formula & space group & method & result \\
\hline
orthorhombic LaPdGe₂ & Cmcm & r2SCAN+D3(BJ) & unit cell volume (Z = 4) 332.9 Å³; volume per atom 20.80 Å³ \\
CdHgSTe & P3m1 & r²SCAN & unit cell volume 121.2 Å³; number of atoms in the cell 4; volume per atom 30.31 Å³ \\
monoclinic In₃GaTeSe₂S & Pm & rev-vdW-DF2 & unit cell volume 235.5 Å³; number of formula units Z 1; volume per atom 29.43 Å³ \\
Li2Mn2B2O7 & P21/m & PBE+U & cell volume V 269.6 Å³; number of atoms in the cell 26; volume per atom 10.37 Å³ \\
hexagonal CoNiPt₂ & P6̄m2 & MACE-MPA-0 (machine-learned potential) & unit-cell volume 109.5 Å³; number of formula units Z 2 \\
monoclinic Fe₆Ni₂AsP₃ & Pm & MACE-MPA-0 (machine-learned potential) & unit cell volume 135.2 Å³; number of formula units Z 1 \\
orthorhombic La₂Pd₃As & Fmmm & r²SCAN & conventional cell volume 1086 Å³; number of formula units Z 8 \\
monoclinic C₁₁H₁₀O₃ & P2₁ & r2SCAN+rVV10 & unit cell volume 440.6 Å³; number of atoms in the cell 48 \\
trigonal Bi₂Si₂O₇ & P3̄ & PBE & unit cell volume 233.5 Å³; number of formula units Z 1 \\
orthorhombic Li₄BaAl₂P₄ & Immm & r²SCAN & cell volume V (22 atoms) 404.4 Å³ \\
La2Te2S & Cmc21 & r2SCAN+rVV10 & cell volume V 663.6 Å³; number of atoms in the cell 20 \\
BaB4N5H & P21/c & r²SCAN & volume of the unit cell 554.0 Å³; number of formula units Z 4 \\
tetragonal W₄Al₃ & I4/mmm & PET-OMat-S (machine-learned potential) & unit cell volume (14 atoms) 219.6 Å³ \\
tetragonal NaLiCu₂Te₂ & P4mm & HSE06 & unit cell volume 129.4 Å³; number of formula units Z 1; volume per atom 21.56 Å³ \\
cubic Sn₃C₅ & P4̄3m & MS1 & unit cell volume 103.7 Å³; number of atoms in the cell 8 \\
orthorhombic VWN & Imma & r2SCAN+SOC & cell volume 134.8 Å³; number of atoms in the cell 12; volume per atom 11.24 Å³ \\